r2SCAN predicts that the 121Sb Mössbauer spectrum of Pt15Zn4Sb (space group P4/mmm) has an isomer shift against InSb (Sb) of -0.02 mm/s, a quadrupole coupling (Sb) of -2.76 mm/s, a field gradient Vzz (Sb) of 6.29 ×10²¹ V/m² and a field gradient's asymmetry (Sb) of 0.00. r2SCAN+rVV10 predicts that Sb-121 Moessbauer spectrometry of Tl₃CeSb₃Se₈ (space group R3̄m) has an isomer shift against InSb (Sb) of -7.73 mm/s, a quadrupole coupling (Sb) of -1.11 mm/s, a field gradient Vzz (Sb) of 2.53 ×10²¹ V/m² and a field gradient's asymmetry (Sb) of 0.31. r2SCAN+rVV10 predicts that the 121Sb Mössbauer spectrum of Na2AuSbCl6 (space group P1) has an isomer shift against InSb (Sb) of -9.43 mm/s, a quadrupole coupling (Sb) of -2.51 mm/s, a field gradient Vzz (Sb) of 5.72 ×10²¹ V/m² and a field gradient's asymmetry (Sb) of 0.83. r2SCAN gives Sb-121 Moessbauer spectrometry of NiSbF₅ (space group P1̄) an isomer shift against InSb (Sb) of -7.27 mm/s, a quadrupole coupling (Sb) of 11.15 mm/s, a field gradient Vzz (Sb) of -25.4 ×10²¹ V/m² and a field gradient's asymmetry (Sb) of 0.64. r2SCAN gives Sb-121 Moessbauer spectrometry of Pd₁₄AuSb (space group Amm2) an isomer shift against InSb (Sb) of 1.11 mm/s, a quadrupole coupling (Sb) of -3.95 mm/s, a field gradient Vzz (Sb) of 9.02 ×10²¹ V/m² and a field gradient's asymmetry (Sb) of 0.21. r2SCAN+rVV10 gives Sb-121 Moessbauer spectrometry of Cs₅Sb₂Br₁₂ (space group C2/m) an isomer shift against InSb (Sb) of -7.27 mm/s, a quadrupole coupling (Sb) of 0.55 mm/s, a field gradient Vzz (Sb) of -1.25 ×10²¹ V/m² and a field gradient's asymmetry (Sb) of 0.17.